Calculated properties

Measurements on CdTe (cubic, F-43m) find a surface electron affinity of 4.28 eV. Calculations on a (10-10) slab of wurtzite CdTe (film thickness 7.9 Å) with PBE0@PBE yield a surface electron affinity of 3.37 eV.